According to r2SCAN meta-GGA, NiCo2Se4 (Fd-3m) has a unit cell volume of 947.0 Å³ and a number of atoms in the cell of 56.

According to DFT-LDA, hexagonal close-packed Zn has a cell volume V of 27.78 Å³ and a number of atoms in the cell of 2.

According to DFT (PBEsol), MgSi9C9 (P3m1) has a unit cell volume of 200.8 Å³ and a number of atoms in the cell of 19.

According to r2SCAN+rVV10, rhombohedral Na3Y3PuSe8 (R-3m) has a cell volume (hexagonal axes) of 1206 Å³ and a number of formula units Z of 3.

According to r2SCAN meta-GGA, MgNi5Sn (P4/mmm) has a cell volume V (7 atoms) of 93.28 Å³.

At the DFT (PBE) level, rhombohedral AcThN2 (R-3m) shows a conventional cell volume (hexagonal axes, Z = 3) of 228.2 Å³.

At the r2SCAN meta-GGA level, monoclinic Li3CePu2Se6 (C2/m) shows a unit cell volume of 595.7 Å³ and a number of atoms in the cell of 24.

At the r2SCAN meta-GGA level, monoclinic GeSnO4 (P21/c) shows a cell volume V of 127.6 Å³ and a number of atoms in the cell of 12.

According to r2SCAN meta-GGA, tetragonal SrSnS2F (P4/nmm) has a cell volume V (10 atoms) of 213.8 Å³.

At the r2SCAN+U level, rhombohedral Al3VO6 (R-3) shows a unit cell volume (hexagonal axes) of 534.6 Å³, a number of formula units Z of 6 and a volume per atom of 8.910 Å³.

At the r2SCAN+rVV10 level, monoclinic Pb3SSe2 (C2/c) shows a volume of the unit cell of 672.8 Å³ and a number of formula units Z of 4.

At the r2SCAN meta-GGA level, InAl3O6 (Pna21) shows a unit cell volume of 402.4 Å³, a number of formula units Z of 4 and a volume per atom of 10.06 Å³.